r²SCAN+rVV10 run on orthorhombic AgLaBaTeSe2 (Cmcm) finished: energy above the hull (EAH) = 40 meV/atom, cohesive energy per atom = 4.65 eV atom⁻¹, calculated density = 5.91 g/cm3, formation energy E_f calculated with spin–orbit coupling (SOC) = -1.730 eV atom⁻¹
r²SCAN+SOC run on In2S (P31m), electrons (remark: The undoped crystal's own electrons and holes change the coefficient by 10 μV/K or more up to 10²⁰ per cm³ at 300 K, up to 10²⁰ at 600 K and up to 10²¹ at 900 K, and the second set's often at heavier doping and lower temperature too. Those values, of which some even have their sign reversed, hang on the overlap, and on giving electrons and holes the same relaxation time. r2SCAN can close a real gap. HSE06 gives these bands no gap) finished: peak thermoelectric power factor per relaxation time at room temperature = 11 ×10¹⁰ W/(m K² s), peak thermoelectric power factor per relaxation time at 600 K = 30 ×10¹⁰ W/(m K² s), peak thermoelectric power factor per relaxation time at 900 K = 38 ×10¹⁰ W/(m K² s)
r²SCAN+U run on triclinic V2RhO5 (P1) (remark: the magnetic order is undecided) finished: largest local moment = 1.45 Bohr magnetons, magnetization = 0.42 T, energy change from FM to the most stable non-FM ordering = 1.4 meV per magnetic atom
r2SCAN run on tetragonal Ga2InZn2 (I4/mmm) finished: volume = 18.7 Å3/atom
r²SCAN+U run on monoclinic MnCoYBaO5 (Cm) finished: magnetization = 0.16 T, DOS spin polarization at E_F = 39 %
r²SCAN+SOC run on monoclinic Ge3Se2S (C2/m) (remark: The undoped crystal's own electrons and holes change the coefficient by 10 μV/K or more up to 10¹⁸ per cm³ at 300 K, up to 10¹⁹ at 600 K and up to 10¹⁹ at 900 K, and the second set's often at heavier doping and lower temperature too. Those values hang on the overlap, and on giving electrons and holes the same relaxation time. r2SCAN can close a real gap. HSE06 gives these bands a gap of 0.15 eV) finished: intrinsic Seebeck coefficient along the least conductive principal axis at room temperature = 58 μV K⁻¹, intrinsic Seebeck coefficient along the least conductive principal axis at 600 K = 49 μV K⁻¹, intrinsic Seebeck coefficient along the least conductive principal axis at 900 K = 44 μV K⁻¹
PET-MAD-S 1.6 (machine-learned potential) run on triclinic AlInLi2SeS3 (P1) finished: lowest Γ-point phonon frequency excluding acoustic modes (imaginary reported as negative) = 92.41 cm-1
r²SCAN+rVV10 run on RuIrTaSe6 (P-31c) finished: volume = 19.8 Å3/atom
r2SCAN run on rhombohedral RuPt3Ba2O12 (R-3m) (remark: has imaginary modes; may be too low, without LO-TO splitting) finished: maximum phonon wavenumber = 832 cm-1
r²SCAN with HSE06 band edges run on trigonal MgCa2BaSi2O8 (P-3), barium-site vacancy (remark: further charges may be stable) finished: ZPL of the conduction-band-to-defect transition (initial charge state -1) = 5.11 eV, lattice reorganization energy λ (e⁻ capture, initial q = -1) = 1.53 eV, average phonon energy ⟨ħω⟩ for electron trapping at a defect of charge -1 = 66 meV, lower bound on the Huang–Rhys factor S for electron capture in charge state -1 = 23.0, classical activation energy for non-radiative electron capture by a centre of charge -1 = 2.09 eV, PL peak position for radiative electron capture by the -1 charge state = 3.58 eV
SevenNet-0 (machine-learned potential) run on monoclinic Cu4AgRu3 (Cm) finished: volume = 13.9 Å3/atom
PBEsol, with independent particles run on Rh2As (Fm-3m), gap: HSE06, wavelength: 193, period: 100, width: 30, height: 150 finished: Re(ñ) of the film at 193 nm = 1.39, thin-film extinction coefficient (k) at λ = 193 nm = 1.46